With r2SCAN+rVV10, we obtain for monoclinic Pt<sub>2</sub>In<sub>2</sub>Te<sub>5</sub> (P2/m) a formation energy from the elements of -0.3 eV/atom.
Calculations on Fe2CoAl (Pmmm) with r²SCAN yield a width of the hyperbolic frequency range of 0.00 eV and an interband ε<sub>2</sub> averaged over 800–2500 nm of 32.
Calculations on an O<sub>As</sub> center in trigonal CaMg<sub>2</sub>As<sub>2</sub> (P-3m1) with r2SCAN with HSE06 band edges yield a zero-phonon line energy E<sub>ZPL</sub> for capture of a hole by the defect with charge 0 of 1.44 eV, a d<sub>FC</sub> (hole capture, initial charge state 0) of 0.42 eV, a ⟨ħω⟩ (h⁺ capture, initial q = 0) of 38 meV, a lower limit of the Huang-Rhys parameter for hole capture at q = 0 of 11.2, a classical hole capture barrier from the configuration coordinate diagram (initial charge 0) of 0.60 eV and an emission peak energy for radiative hole capture in charge state 0 of 1.01 eV.
With r2SCAN+rVV10, we obtain for a Vac<sub>S</sub><sup>0</sup> center in 1T-vanadium disulfide (S-rich) an unrelaxed formation energy E<sub>f</sub> of 2.33 eV and a ΔM<sub>tot</sub> of 2.1 μB.